First-principles data

K4SnO4 (P-1), vacancy on the K sublattice, site 2i at 0.26 0.91 0.33; r2SCAN with HSE06 band edges (remark: further charges may be stable); (0/1−) defect level above the top of the valence band: 1.50 eV; (0/1−) defect level below the bottom of the conduction band: 2.50 eV
zinc-blende SiGe (F-43m), P on Ge's site next to P on Si's site, an ordered alloy; DFT-r2SCAN (remark: P_Ge–P_Si can rearrange into a lower defect); (1+/0) defect level above the top of the valence band: 0.35 eV
non-crystalline O63.64Zr18.18Al18.18, Cu interstitial defect, mean over sites; DFT-HSE06 (remark: this method failed its lab check; a learned potential made the glass); (3+/2+) defect level above the top of the valence band: 0.47 eV; (3+/2+) defect level below the bottom of the conduction band: 4.81 eV; (2+/1+) defect level above the top of the valence band: 2.16 eV; (2+/1+) defect level below the bottom of the conduction band: 3.11 eV; (0/1−) defect level above the top of the valence band: 4.10 eV; (0/1−) defect level below the bottom of the conduction band: 1.18 eV
NdPS (Pnma), Br on S's site, site 4c at 0.48 0.25 0.69; r2SCAN with HSE06 band edges (remark: 4f levels left out); (1+/0) defect level above the top of the valence band: 0.75 eV; (1+/0) defect level below the bottom of the conduction band: 0.02 eV
4H-SiC (P63mc), interstitial Fe; r2SCAN with HSE06 band edges; (2+/1+) defect level above the top of the valence band: 1.32 eV; (2+/1+) defect level below the bottom of the conduction band: 1.82 eV; (1+/0) defect level above the top of the valence band: 1.69 eV; (1+/0) defect level below the bottom of the conduction band: 1.45 eV; (0/1−) defect level below the bottom of the conduction band: 0.69 eV
HfP2S6 (Fdd2), Cl dopant on a S site, site 16b at 0.01 0.27 0.33; r2SCAN+rVV10 with HSE06 band edges; (1+/1−) defect level above the top of the valence band: 1.49 eV; (1+/1−) defect level below the bottom of the conduction band: 1.76 eV
ordered Mg0.5Cd0.5Se (P-4m2), H interstitial defect; r2SCAN+rVV10 with HSE06 band edges; (1+/1−) defect level above the top of the valence band: 1.71 eV; (1+/1−) defect level below the bottom of the conduction band: 0.79 eV
non-crystalline O66.67Ti33.33, Ti interstitial, mean over sites; DFT-HSE06 (remark: this method failed its lab check; a learned potential made the glass; the carrier often lies away from the defect); (4+/2+) defect level above the top of the valence band: 3.31 eV; (4+/2+) defect level below the bottom of the conduction band: 0.93 eV; (3+/1+) defect level above the top of the valence band: 3.42 eV; (3+/1+) defect level below the bottom of the conduction band: 0.82 eV
FrSc(SeO4)2 (P-3), Cl dopant on an O site, site 2d at 1/3 2/3 0.13; DFT-HSE06 (remark: further charges may be stable); (1+/1−) defect level above the top of the valence band: 2.82 eV; (1+/1−) defect level below the bottom of the conduction band: 3.39 eV
witherite (BaCO3) (Pnma), N dopant on an O site, site 4c at 0.09 0.25 0.6; r2SCAN with HSE06 band edges (remark: further charges may be stable); (0/1−) defect level above the top of the valence band: 3.14 eV; (0/1−) defect level below the bottom of the conduction band: 3.13 eV
InAlTe3 (Cc), H interstitial defect; r2SCAN+rVV10 with HSE06 band edges; (1+/1−) defect level above the top of the valence band: 0.81 eV; (1+/1−) defect level below the bottom of the conduction band: 0.80 eV
Cd2ZnSe3 (Imm2), F on Se's site, site 2b at 0 0.5 0.72; r2SCAN+rVV10 with HSE06 band edges (remark: further charges may be stable); (1+/1−) defect level above the top of the valence band: 1.66 eV; (1+/1−) defect level below the bottom of the conduction band: 0.05 eV
zincblende ZnS (F-43m), As dopant on a S site; DD-RSH-CAM; (0/1−) defect level above the top of the valence band: 1.58 eV; (0/1−) defect level below the bottom of the conduction band: 2.50 eV
TiSiO4 (F-43m), Al on Ti's site; r2SCAN with HSE06 band edges (remark: further charges may be stable); (0/1−) defect level above the top of the valence band: 2.13 eV; (0/1−) defect level below the bottom of the conduction band: 3.73 eV
high-pressure clinoenstatite (MgSiO3) (C2/c), Si interstitial; DFT-HSE06; (0/1−) defect level above the top of the valence band: 5.10 eV; (0/1−) defect level below the bottom of the conduction band: 1.53 eV; (1−/2−) defect level above the top of the valence band: 5.93 eV; (1−/2−) defect level below the bottom of the conduction band: 0.70 eV
CdZnSe2 (Cm), V on Zn's site, site 2a at 0.49 0 0.48; r2SCAN+rVV10 with HSE06 band edges; (1+/0) defect level above the top of the valence band: 1.29 eV; (1+/0) defect level below the bottom of the conduction band: 0.56 eV
Sr3AlSb3 (Cmce), vacancy on the Sb sublattice, site 16g at 0.16 0.21 0.62; r2SCAN+rVV10 with HSE06 band edges (remark: further charges may be stable); (2+/1+) defect level above the top of the valence band: 0.14 eV; (2+/1+) defect level below the bottom of the conduction band: 0.88 eV
Na2Sb4O7 (C2/c), Tb on Na's site; DFT-HSE06 (remark: further charges may be stable; 4f levels left out); (2+/0) defect level above the top of the valence band: 2.89 eV; (2+/0) defect level below the bottom of the conduction band: 1.15 eV
Mg2HgZnS4 (I-42m), Li dopant on a Zn site; r2SCAN with HSE06 band edges; (1+/1−) defect level above the top of the valence band: 0.76 eV; (1+/1−) defect level below the bottom of the conduction band: 2.03 eV
Mg2CdSeS2 (Cmc21), N dopant on a Se site; DFT-HSE06; (0/1−) defect level above the top of the valence band: 1.00 eV; (0/1−) defect level below the bottom of the conduction band: 2.44 eV
RbH2PO3 (P21/c), O vacancy, site 4e at 0.33 0.13 0.76; DD-RSH-CAM; (2+/0) defect level above the top of the valence band: 5.21 eV; (2+/0) defect level below the bottom of the conduction band: 5.99 eV
matlockite-type SrClF (P4/nmm), Tb on Sr's site; DD-RSH-CAM (remark: further charges may be stable; 4f levels left out); (1+/0) defect level above the top of the valence band: 7.96 eV; (1+/0) defect level below the bottom of the conduction band: 1.46 eV; (0/1−) defect level above the top of the valence band: 9.35 eV
Ca4Si2O7F2 (P21/c), Mn on Ca's site, site 4e at 0.03 0.08 0.32; DFT-HSE06 (remark: further charges may be stable); (2+/1+) defect level above the top of the valence band: 0.45 eV; (2+/1+) defect level below the bottom of the conduction band: 6.00 eV; (1+/0) defect level above the top of the valence band: 2.04 eV; (1+/0) defect level below the bottom of the conduction band: 4.42 eV
tetragonal YOF (P4/nmm), O on F's site; DFT-HSE06 (remark: further charges may be stable); (0/1−) defect level above the top of the valence band: 0.90 eV; (0/1−) defect level below the bottom of the conduction band: 5.73 eV
YWN3 (C2/c), antisite W on the N sublattice, site 8f at 0.13 0.24 0.15; r2SCAN with HSE06 band edges (remark: further charges may be stable); (2−/3−) defect level above the top of the valence band: 3.37 eV; (2−/3−) defect level below the bottom of the conduction band: 0.01 eV
Dy2ZnS4 (Pnma), S interstitial; r2SCAN with HSE06 band edges (remark: further charges may be stable; 4f levels left out); (4+/2+) defect level above the top of the valence band: 0.20 eV; (4+/2+) defect level below the bottom of the conduction band: 3.12 eV; (2+/0) defect level above the top of the valence band: 0.43 eV; (2+/0) defect level below the bottom of the conduction band: 2.89 eV; (0/2−) defect level above the top of the valence band: 2.10 eV; (0/2−) defect level below the bottom of the conduction band: 1.22 eV
ordered Zr0.75Ti0.25O2 (I-42m), vacancy on the O sublattice, site 8i at 0.21 0.21 0.16; r2SCAN with HSE06 band edges (remark: further charges may be stable); (2+/0) defect level above the top of the valence band: 4.04 eV; (2+/0) defect level below the bottom of the conduction band: 1.09 eV
wurtzite AlN (P63mc), Y on Al's site; DFT-HSE06 (remark: at or just beyond a band edge in HSE06); (0/1−) defect level above the top of the valence band: 5.86 eV; (0/1−) defect level below the bottom of the conduction band: -0.26 eV
cubic In2O3, C–Si complex (C_O–Si_In); PBE0 (remark: C_O–Si_In(+4) has rearranged away from the named sites; C_O–Si_In(+3) has rearranged away from the named sites); (4+/3+) defect level above the top of the valence band: 2.39 eV
Ba4Hf3O10 (I4/mmm), antisite Hf on the Ba sublattice, site 4e at 0 0 0.3; r2SCAN with HSE06 band edges (remark: further charges may be stable); (2+/0) defect level above the top of the valence band: 4.53 eV
Mg3BiN (Pm-3m), interstitial H; DD-RSH-CAM; (1+/0) defect level above the top of the valence band: 1.12 eV; (1+/0) defect level below the bottom of the conduction band: 0.00 eV
ZrCuSiAs-type LaZnAsO, vacancy on the O sublattice; DFT-HSE06 (remark: further charges may be stable); (2+/1+) defect level above the top of the valence band: 0.54 eV; (2+/1+) defect level below the bottom of the conduction band: 0.77 eV